Simulation summary

Crystal & Space group & System & Functional & Result \\
\hline
h-LiMnBO$_3$ & - & at T = 600 K & r2SCAN+U & phonon frequency below which 50% of the heat is carried 75 cm^-1; phonon frequency below which 90% of the heat is carried 226 cm^-1 \\
MgBe2Se3 & Cmc21 & - & G₀W₀@r2SCAN & theoretical QP gap at the G0W0 level 5.19 eV \\
LuRu$_2$B$_2$ & I4/mmm & - & DFT (r2SCAN) & lowest zone-center optical phonon frequency (negative if imaginary) 89.92 cm^-1 \\
Y$_2$ScPd$_5$Al$_2$ & P4/mbm & - & DFT (r2SCAN) & real dielectric function ε$_1$(633 nm) -5.2; ε″(633 nm) 8.7 \\
SrCa$_2$B$_{18}$ & P4/mmm & - & DFT (r2SCAN) & C11 447 GPa; C12 8.6 GPa; C13 8.5 GPa; C33 447 GPa; C44 54.9 GPa; C66 58.0 GPa \\
HfS$_2$ & P2$_1$/m & - & DFT (r2SCAN) & 1D u$_{rms}$(Hf) at 0 K 0.032 Å; 1D u$_{rms}$(S) at 0 K 0.048 Å \\
Ni$_7$Si$_3$ & C2/m & - & DFT (r2SCAN) & lightness in the CIE L*a*b* color space 79; CIELAB red-green coordinate a* 1; CIELAB b* (+ yellow, − blue) 6; chroma (C*$_{ab}$) 6 \\
Mg2SeBr2 & R-3m & at 300 K & r2SCAN+rVV10 & median velocity of phonons carrying heat along the worst-conducting direction 1.4 km s⁻¹; κ-weighted median phonon lifetime for transport along the least conductive direction 29 ps \\
Mn$_2$P$_3$O$_{10}$ & P$\bar{1}$ & - & r2SCAN+U & C11 52.4 GPa; C12 35.0 GPa; C13 39.3 GPa; C22 80.8 GPa; C23 47.4 GPa; C33 103 GPa \\
Ba$_2$PtSi & R3m & - & r2SCAN+rVV10 & interband contribution to ε$_2$ at 0.5 eV 34; interband contribution to ε$_2$ at 0.75 eV 22; interband contribution to ε$_2$ at 1 eV 33; interband contribution to ε$_2$ at 1.25 eV 23; interband contribution to ε$_2$ at 1.5 eV 17; interband contribution to ε$_2$ at 2 eV 8.1 \\
Mg$_2$RuH$_6$ & Fm$\bar{3}$m & - & r2SCAN with spin–orbit coupling & r²SCAN bandgap including SOC 3.45 eV \\
Ba2InHfO6 & Fm-3m & - & DFT (r2SCAN) & absolute local spin moment on O including SOC 0.17 μ_B; spin contribution to the total magnetic moment with SOC 0.99 μB per formula unit \\